First-principles data

formula & space group & functional & remark & result \\
\hline
CsHf2Zr2N5 & R-3m & r²SCAN+rVV10 & - & net magnetic moment 0.00 μB/formula unit \\
SrBaS₄ & P2/c & r²SCAN+rVV10 & - & total spin moment 0.00 μB/formula unit \\
CuMg₂F₈ & C2/m & HSE06 & another spin order may be lower & magnetic moment 1.00 μB per formula unit \\
cotunnite-type barium chlorobromide & - & r²SCAN+rVV10 & - & total spin moment 0.00 μB per formula unit \\
Zn₂PtLa₆ & P6̄2m & PBEsol & - & magnetic moment per formula unit 0.00 μB \\
L12 Pd₃Y & - & rVV10 & - & magnetic moment 0.00 μB per formula unit \\
VMn₂O₄ & I4₁/amd & r²SCAN+U & - & net magnetic moment 0.00 μB/formula unit \\
LiIrSi4 & I4/mcm & r2SCAN & - & total magnetic moment 0.00 μB per formula unit \\
Al4GeC2 & P63/mmc & r2SCAN & - & net moment per formula unit 0.00 μB \\
Sc₂Te₂Se & P1̄ & r²SCAN+rVV10 & - & magnetic moment 0.00 μB/formula unit \\
GaI (gallium(I) iodide) & Pnma & r²SCAN+rVV10 & - & magnetic moment 0.00 μB/formula unit \\
Np₂O₉P₂ & Cmce & r²SCAN+U & - & net magnetic moment 0.00 μB/formula unit \\
Cd₄CsSb₃ & R3̄m & r²SCAN+rVV10 & - & net magnetisation 0.00 μB per formula unit \\
Ir₂TiMg₂ & I4/mmm & r2SCAN & - & magnetic moment per formula unit 0.00 μB \\
VZrHfS₆ & P312 & PBEsol+SOC & another spin order may be lower & total magnetic moment per formula unit 1.00 μB \\
Ti₃ScN₄ & Pm3̄m & r2SCAN & - & net moment 0.00 μB/formula unit \\
TmLiTe₂ & I4̄2d & r²SCAN+rVV10 & 4f moments left out & net magnetic moment 0.00 μB per formula unit \\
tetragonal zirconium(IV) oxide & - & PBE0 & - & total magnetic moment 0.00 μB per formula unit \\
Fe2Ge & I4/mmm & r²SCAN+rVV10 & - & net magnetic moment 5.27 μB/formula unit \\
RbNiBr₃ (rubidium nickel tribromide) & Pm3̄m & r²SCAN+rVV10 & - & total spin moment 0.00 μB per formula unit \\
Rh₂MnZr₃ & Cmmm & r2SCAN & - & net magnetic moment 2.37 μB per formula unit \\
SrIn6Bi & P4/mmm & r2SCAN & - & total spin moment 0.00 μB/formula unit \\
PdZrHf & P4/nmm & r2SCAN & - & total magnetic moment 0.00 μB/formula unit \\
Fe5Ni6Ge & P4/mmm & r2SCAN & - & net magnetisation 17.91 μB per formula unit \\